First-principles data

Crystal & Symmetry & System & Theory & Remark & Result & measured \\
\hline
Ti2FeIr2PdAl2 & P-4m2 & -2% biaxial strain in the (001) plane & PBEsol+DMFT & - & electronic heat capacity coefficient γ 13.568 mJ/(mol K²) & - \\
monoclinic F2 O1 Te1 & P21 & - & r²SCAN+rVV10 & - & isochoric heat capacity (50 K) 20.8 J/(mol K); isochoric heat capacity (100 K) 42.8 J/(mol K); isochoric heat capacity (200 K) 68.8 J/(mol K); isochoric heat capacity (298 K) 81.6 J/(mol K); isochoric heat capacity (600 K) 94.0 J/(mol K); isochoric heat capacity (1000 K) 97.6 J/(mol K) & - \\
trigonal BaCaCu2Ga2 intermetallic & P-3m1 & - & r²SCAN & - & energy above hull 79 meV/atom; cohesive energy 3.22 eV/atom; states at Fermi level 0.66 per eV per atom; unenhanced Sommerfeld coefficient 9.42 mJ/(mol K²); density 5.30 g/cm³ & - \\
rhombohedral B1 K1 O2 & R-3c & - & r²SCAN & - & vibrational entropy (50 K) 7.6 J/(mol K); vibrational entropy (100 K) 26.4 J/(mol K); vibrational entropy (200 K) 58.0 J/(mol K); vibrational entropy (298 K) 81.6 J/(mol K); vibrational entropy (600 K) 134.4 J/(mol K); vibrational entropy (1000 K) 179.6 J/(mol K) & standard entropy = 79.98 J/(mol K) (298 K) \\
Ni3Sn2 with 5/12 substitution of Ni atoms by Pd and 2/8 substitution of Sn atoms by Al & - & - & r²SCAN & it fails the test of stability & volume change on forming from the elements -9.31 %; heat of formation -0.432 eV/atom; energy above competing phases 0.055 eV/atom & - \\
orthorhombic Li2 O7 Si3 & Pbcm & - & r²SCAN & - & vibrational entropy (50 K) 8 J/(mol K); vibrational entropy (100 K) 34 J/(mol K); vibrational entropy (200 K) 98 J/(mol K); vibrational entropy (298 K) 162 J/(mol K); vibrational entropy (600 K) 318 J/(mol K); vibrational entropy (1000 K) 455 J/(mol K) & - \\
tetragonal Ti4C5 (titanium carbide) & I4/m & - & PBEsol+DMFT & - & electronic heat capacity coefficient γ 8.424 mJ/(mol K²) & - \\
Ba2Pt3Sn4Ge & P-4m2 & - & r²SCAN & - & energy above hull 40 meV/atom; cohesive energy 4.56 eV/atom; states at Fermi level 0.43 per eV per atom; unenhanced Sommerfeld coefficient 10.2 mJ/(mol K²); density 9.44 g/cm³; formation energy with spin-orbit coupling -0.735 eV/atom & - \\
L10 NiPt & P4/mmm & - & r²SCAN & - & energy above hull 0.0 meV/atom; cohesive energy 5.30 eV/atom; states at Fermi level 1.01 per eV per atom; unenhanced Sommerfeld coefficient 4.74 mJ/(mol K²); density 16.06 g/cm³; formation energy with spin-orbit coupling -0.124 eV/atom & Pt0.5Ni0.5 (alloy, Fm-3m): formation enthalpy = -9.264 kJ/mol (298 K, solid solution, from solid Pt and Ni); Pt0.5Ni0.5 (alloy, disordered fcc, Fm-3m): Sommerfeld coefficient = 12.81 mJ/(mol K²) (polycrystal, disordered, low-temperature specific heat) \\
Pd5Al in which silver replaces 6 of 20 palladium atoms & - & - & r²SCAN & - & volume change on forming from the elements -3.15 %; heat of formation -0.434 eV/atom; energy above competing phases 0.012 eV/atom & - \\
tetragonal TlSn2Br5 (thallium tin bromide) & I4/mcm & - & r²SCAN+rVV10 & - & vibrational entropy (50 K) 109.6 J/(mol K); vibrational entropy (100 K) 218.4 J/(mol K); vibrational entropy (200 K) 347.2 J/(mol K); vibrational entropy (298 K) 424.8 J/(mol K); vibrational entropy (600 K) 563.2 J/(mol K); vibrational entropy (1000 K) 664.8 J/(mol K) & - \\
orthorhombic Cu1 Hf3 Sc1 Te2 Zr2 & Pnma & - & r²SCAN+rVV10, harmonic, at constant volume & - & harmonic heat capacity at 298 K by r2SCAN 215.1 J/(mol K) & - \\
Ni4Cu7Zn & P-1 & - & r²SCAN & - & energy above hull 45 meV/atom; cohesive energy 3.94 eV/atom; states at Fermi level 0.59 per eV per atom; unenhanced Sommerfeld coefficient 16.6 mJ/(mol K²); density 9.24 g/cm³ & - \\
Sr3Ga4Al7 & C2/m & - & r²SCAN & - & energy above hull 86 meV/atom; cohesive energy 3.30 eV/atom; states at Fermi level 0.28 per eV per atom; unenhanced Sommerfeld coefficient 9.4 mJ/(mol K²); density 4.11 g/cm³ & - \\
monoclinic NiSc2Se5 (nickel scandium selenide) & Cm & - & PET-OMat, harmonic, at constant volume, on a structure that the potential relaxed and DFT didn't & - & harmonic heat capacity at 298 K by a learned potential 188.8 J/(mol K) & - \\
tetragonal ZrAuGa2 intermetallic & P4/mmm & - & GGA-PBEsol & - & lowest optical phonon at the zone centre (negative if imaginary) 67.35 cm⁻¹; mean linear thermal expansion coefficient at 300 K 13.21 10⁻⁶/K; mean Grüneisen parameter at 300 K 2.178; heat capacity at constant pressure at 300 K 99.64 J/(mol K); entropy at 298.15 K 158.48 J/(mol K) & - \\
monoclinic Ti3V2N4 (titanium vanadium nitride) & C2/m & - & PBEsol+DMFT & - & electronic heat capacity coefficient γ 5.850 mJ/(mol K²) & - \\
tetragonal La2Cu4GaSn3 intermetallic & P-4m2 & - & r²SCAN & - & energy above hull 0.0 meV/atom; cohesive energy 4.11 eV/atom; states at Fermi level 0.38 per eV per atom; unenhanced Sommerfeld coefficient 8.9 mJ/(mol K²); density 7.71 g/cm³; formation energy with spin-orbit coupling -0.508 eV/atom & - \\
orthorhombic CaMnTiN3 (calcium manganese titanium nitride) & Cmcm & - & PET-OMat, harmonic, on a structure that the potential relaxed and DFT didn't & - & ratio of the lowest phonon gap's upper edge to its lower (1 if there is no gap) by a learned potential 1; zero-point energy by a learned potential 61.8 meV per atom; vibrational entropy at 298 K by a learned potential 120.6 J/(mol K) & - \\
GaHfOx glass (Ga:Hf = 94:6) & - & - & r²SCAN+rVV10 & a learned potential made the glass & vibrational entropy at 300 K 2.27 k_B per atom; zero-point energy 71.4 meV/atom & - \\
tetragonal Co4NiIn5 intermetallic & P4/mmm & - & PBEsol+DMFT & - & electronic heat capacity coefficient γ 34.00 mJ/(mol K²) & - \\
barite-type BaBeF4 & - & - & r²SCAN & - & isochoric heat capacity (50 K) 32.4 J/(mol K); isochoric heat capacity (100 K) 65.4 J/(mol K); isochoric heat capacity (200 K) 99.6 J/(mol K); isochoric heat capacity (298 K) 117.6 J/(mol K); isochoric heat capacity (600 K) 138.6 J/(mol K); isochoric heat capacity (1000 K) 145.2 J/(mol K) & - \\
cubic Ba2RhTiO6 (barium rhodium titanium oxide) & Fm-3m & - & r²SCAN & - & energy above hull 12 meV/atom; cohesive energy 5.75 eV/atom; states at Fermi level 0.35 per eV per atom; unenhanced Sommerfeld coefficient 8.3 mJ/(mol K²); density 6.79 g/cm³ & - \\
AuAgPd2In & R3m & - & PBEsol+DMFT & - & electronic heat capacity coefficient γ 3.760 mJ/(mol K²) & - \\
LaPdSb & P63/mmc & - & r²SCAN+rVV10 & - & energy above hull 0.0 meV/atom; cohesive energy 5.09 eV/atom; states at Fermi level 0.18 per eV per atom; unenhanced Sommerfeld coefficient 1.29 mJ/(mol K²); density 8.07 g/cm³; formation energy with spin-orbit coupling -1.261 eV/atom & - \\
TiHfLaOx glass (Ti:Hf:La = 50:30:20) & - & - & r²SCAN+rVV10 & a learned potential made the glass & vibrational entropy at 300 K 2.35 k_B per atom; zero-point energy 68.8 meV/atom & - \\
monoclinic Y2AuGe (yttrium gold germanide) & P21/m & - & r²SCAN & - & energy above hull 29 meV/atom; cohesive energy 4.85 eV/atom; states at Fermi level 0.70 per eV per atom; unenhanced Sommerfeld coefficient 6.64 mJ/(mol K²); density 7.82 g/cm³; formation energy with spin-orbit coupling -0.982 eV/atom & - \\
monoclinic Ag2HfTe3 (silver hafnium telluride) & C2/m & - & r²SCAN, harmonic, at constant volume & - & harmonic heat capacity at 298 K by r2SCAN 146.4 J/(mol K) & - \\
Sc2GeN & P63/mmc & - & r²SCAN, harmonic, at constant volume & - & harmonic heat capacity at 298 K by r2SCAN 84.0 J/(mol K) & - \\
La2RhSe & P4/mmm & - & PBEsol+DMFT & - & electronic heat capacity coefficient γ 7.612 mJ/(mol K²) & - \\
trigonal HfVSn2S8 (hafnium vanadium tin sulfide) & P3m1 & - & PBEsol+DMFT & - & electronic heat capacity coefficient γ 55.21 mJ/(mol K²) & - \\
tetragonal LaMgNiN2 (lanthanum magnesium nickel nitride) & P4/nmm & - & PET-OMat, harmonic, at constant volume, on a structure that the potential relaxed and DFT didn't & - & harmonic heat capacity at 298 K by a learned potential 102.0 J/(mol K) & - \\